First-principles data

[r²SCAN+rVV10] C10H6Cl6HgN2 (No. 117): average net Bader charge per Hg atom = 0.98 e, average net Bader charge per C atom = 0.28 e, average net Bader charge per N atom = -1.29 e, average net Bader charge per H atom = 0.14 e, average net Bader charge per Cl atom = -0.34 e
[r2SCAN] ZnBeSe2 (No. 115), evaluated at temperature T = 300 K: lattice thermal conductivity κ_L of an individual 100 nm crystallite along the a axis = 12 W/m·K, b-axis lattice thermal conductivity of a single 100 nm grain = 12 W/m·K, lattice thermal conductivity κ_L of an individual 100 nm crystallite along the c axis = 7.8 W/m·K
[PET-OMAD-S (machine-learned potential)] Mg5Zn (No. 38), (100) plane strained biaxially by +1%: energy difference ΔE with respect to the unstrained lattice = 0.975 meV/atom, avg. in-plane stress (+ = tension) = 0.742 GPa
[HSE06] K2PtBr4 (P4/mmm): calculated minimum direct band gap = 2.79 eV, calculated fundamental gap including spin–orbit effects = 2.53 eV, calculated direct gap E_g,dir with spin-orbit coupling included = 2.53 eV
[an optimally tuned hybrid (PBE-based)] Ba2Sc2O5 (No. 55): tuned fraction of short-range exact exchange = 24.8 %, Wannier function spread (tuning orbital) = 1.54 Å²
[r2SCAN] BaSr2Si3O9 (P-1): √⟨u_a²⟩ of Si at 298 K = 0.078 Å, root-mean-square displacement of silicon atoms along b at 298 K = 0.078 Å, rms displacement of Si along c at 298 K = 0.075 Å, √⟨u_a²⟩ of O at 298 K = 0.100 Å, root-mean-square displacement of oxygen atoms along b at 298 K = 0.102 Å, rms displacement of O along c at 298 K = 0.093 Å
[PET-OMat-S (machine-learned potential)] Pt6AgAuZn4 (No. 139) (remark: without LO-TO splitting): highest Γ-point phonon frequency = 210 cm^-1
[HSE06] Ba4Sn3MoO12 (No. 139): maximum absolute local magnetic moment on Mo (atomic-sphere integration) = 1.10 μ_B